Within DFT (r2SCAN), the α-yttrium disilicate (001) surface (O-terminated, with 2 O beneath) is found to have a mean E_surf of 0.88 J m-2, a position of filled surface states above the valence band edge of 0.48 eV, a lowest empty surface level below the bottom of the conduction band of 0.33 eV and a mean tensile surface stress averaged over in-plane directions of 2.4 N/m.
the thallium neodymium dysprosium telluride Tl₃Nd₂DyTe₆ [C2/m, monoclinic] was studied in r2SCAN+rVV10 shifted to the HSE06 gap (remark: 4f levels left out), where its calculated absorption edge offset above Eg equals 1.26 eV, its lowest photon energy with direct absorption coefficient α_dir ≥ 10 μm⁻¹ equals 2.73 eV, its absorption coefficient at 589 nm from direct transitions equals 0.15 per μm and its ideal solar cell efficiency for a 0.5 μm thick absorber with direct absorption only equals 6.3 %.
Within DFT (r2SCAN), Sn-119 Mossbauer data on Sr-La-Sn compound SrLa₂Sn₉ [P4/mmm, tetragonal] is found to have a ⟨δ⟩ relative to CaSnO₃ or SnO₂ of 2.52 mm/s.
Within revPBE, the europium zinc phosphide EuZn₂P₂ [P-3m1, trigonal] is found to have a μ_spin(Eu) of 6.75 Bohr magnetons.
MnPaCl6 [P-31m] was studied in r2SCAN+U+rVV10, where its calculated bandgap equals 0.92 eV.
Within TASK, an isolated sheet of gallium aluminum selenide GaAlSe₃ [Cmc2₁, orthorhombic] (2-layer) is found to have a surface ionization potential (IP) of 6.47 eV.
CaMoSiO₅ [C2/c, monoclinic] was studied in r2SCAN+U, where its energy above hull (E_hull) equals 18 meV atom⁻¹ and its calculated density equals 4.17 g/cm3.
Within DFT (r2SCAN), MgCd2ZnSe4 [R3m] is found to have a hole conductivity effective mass (directional harmonic mean) of 0.355 m0.
Within PET-OMat-S (machine-learned potential), the Mg-Co-Zn-Ag compound Mg₂CoZn₂Ag [C2/m, monoclinic] (remark: without LO-TO splitting) is found to have a highest optical phonon frequency at Γ of 287 cm^-1.
Within r2SCAN+rVV10, C₆H₁₄N₄O₂ [C2/c, monoclinic] is found to have an average C Bader charge of 0.81 e, an average H Bader charge of 0.22 e, an average O Bader charge of -1.30 e and an average N Bader charge of -1.32 e.
the copper magnesium vanadium oxide CuMgV₂O₇ [P2/c, monoclinic] was studied in r2SCAN+U, where its copper 3d occupation number per atom equals 9.1, its VBM-referenced center of mass of the occupied Cu 3d partial DOS equals -3.00 eV, its vanadium 3d occupation number per atom equals 2.9, its VBM-referenced center of mass of the occupied V 3d partial DOS equals -3.26 eV, its oxygen 2p occupation number per atom equals 4.9 and its VBM-referenced center of mass of the occupied O 2p partial DOS equals -2.29 eV.
Within DFT (r2SCAN), the Y-Hf-Pd-Al compound YHfPd₄Al₂ [P-6m2, hexagonal] is found to have a plasma energy ħω_p along a of 5.3 eV and a c-axis plasma frequency of 3.3 eV.
cubic FeCo (110) on a tetragonal Pb₂ZrTiO₆ (100) [perovskite (110)] substrate was studied in r2SCAN+rVV10, where its minimum interfacial distance equals 2.00 Å.
amorphous Ge25As10Se65 was studied in r2SCAN+rVV10 (remark: a learned potential made the glass), where its mass density (ρ) equals 4.17 g/cm3.
the Hf-Fe-Al compound Hf₂FeAl₃ [R-3m, rhombohedral] was studied in DFT (r2SCAN), where its avg. Bader vol. (Hf) equals 16.5 Å3, its avg. Bader vol. (Fe) equals 20.3 Å3 and its avg. Bader vol. (Al) equals 15.2 Å3.
wurtz-kesterite Li₂ZnSnSe₄ was studied in DFT (r2SCAN), where its C11 equals 67.7 GPa, its C12 equals 20.2 GPa, its C13 equals 20.3 GPa, its C22 equals 60.0 GPa, its C23 equals 27.7 GPa and its C33 equals 51.3 GPa.
Within DFT (r2SCAN), the Nb-Ni-Pt compound NbNi₂Pt₂ [C2/c, monoclinic] is found to have an unscreened Drude plasma energy of 2.81 eV, a minimum unscreened plasma energy over polarizations of 2.50 eV, a first (lowest) plasmon energy of 23.42 eV, a solar absorptivity of the opaque material of 37 %, a VLT (10 nm film) of 12 % and a hyperbolic spectral bandwidth Δ(ħω) of 0.00 eV.
Within hybrid DFT (HSE06), the vanadium osmium silicide V₂Os₃Si₂ [R3m, rhombohedral] is found to have a calculated Eg^dir of 1.31 eV, a calculated band gap with SOC of 0.52 eV and a calculated min. direct gap (incl. SOC) of 1.19 eV.
Within OFR2, the Ti-Cu-Zn compound Ti₄CuZn [P4/mmm, tetragonal] is found to have a DOS near EF (about ±0.2 eV) of 0.798 states/eV per atom.
Within DFT (r2SCAN), the Ti-Nb-Mo compound Ti₃Nb₂Mo₂ [C2/m, monoclinic] (remark: metallic, and in good metals electrons carry most of the heat) is found to have a bulk modulus divided by modulus of rigidity of 4.51, a speed of sound (longitudinal) of 5.33 km/s, a transverse sound velocity of 2.21 km/s, a mean acoustic wave velocity of 2.50 km/s, a Debye temp. of 291 K and a κ_min of 0.83 W/mK.
Within r2SCAN+U+rVV10, CoMoTeO6 [P21212] is found to have a bulk modulus B0 of 71 GPa.
Within hybrid DFT (HSE06), glassy La₁₇Al₁₅.₁Si₆.₆O₆₁.₃ (remark: a learned potential made the glass) is found to have a calculated bandgap energy with band tails included of 5.413 eV.
the scandium platinum silicide ScPtSi₂ [Pnma, orthorhombic] was studied in DFT (r2SCAN), where its unscreened Drude plasma energy equals 3.50 eV, its minimum unscreened plasma energy over polarizations equals 2.53 eV, its first (lowest) plasmon energy equals 18.46 eV, its solar absorptivity of the opaque material equals 49 %, its VLT (10 nm film) equals 27 % and its hyperbolic spectral bandwidth Δ(ħω) equals 0.00 eV.
Within DFT (r2SCAN), the Mg-Hf-Pd compound MgHf₂Pd₉ [P4/mmm, tetragonal] is found to have a reflectance at 450 nm of 65 %, a reflectance at 550 nm of 59 %, a reflectance at 633 nm of 56 % and a reflectance at 650 nm of 56 %.
Within DFT (r2SCAN), the lanthanum scandium silicide LaScSi [I4/mmm, tetragonal] is found to have an unsigned quadrupole coupling constant (QCC) of Sc of 10.3 MHz, a highest pure quadrupole resonance frequency of scandium of 2.20 MHz, a silicon electric field gradient (Vzz) of -0.18 ×10²¹ V/m² and a (Vxx − Vyy)/Vzz at the Si site of 0.00.
Within DFT (r2SCAN), CsK₂Ho(PO₄)₂ [P-3m1, trigonal] is found to have a Fröhlich coupling constant α for electrons of 3.14, a binding energy of the electron polaron of 156 meV, a polaronic electron mass of 0.92 m0 and an averaged LO-phonon energy ELO of 47 meV.
KYMnS3 [Cmcm] was studied in r2SCAN+rVV10, where its valence-band separation Ev1 − Ev2 within the VBM spin channel equals 0.00 eV.
Within r2SCAN+D3(BJ)-ATM, a sheet of IrSnSe4 [C2/m] (4 layers) is found to have a cleavage energy Ecl of 0.33 J m-2.
Within DFT (r2SCAN), La3Au2N [Cmcm] is found to have a reflectance at 450 nm of 23 %, a reflectance at 550 nm of 44 %, a reflectance at 633 nm of 53 % and a reflectance at 650 nm of 54 %.
Within DFT (r2SCAN), the (101) surface of cerium ruthenium phosphide CeRu₂P₂ [I4/mmm, tetragonal] (P-terminated, with Ru beneath) is found to have a work function of 4.70 eV.
Within EAM (force field), the (10-11) surface of WPd4 [R-3m] (9.5 Å film) is found to have a surface energy σ of 1.84 J m-2.
BaCu2SiTe3Se [Cm] was studied in vdW-DF2 (remark: doubtful: it relaxed to a cell whose proportions differ from the given one's by over 8%), where its heat of formation equals -0.55 eV atom⁻¹.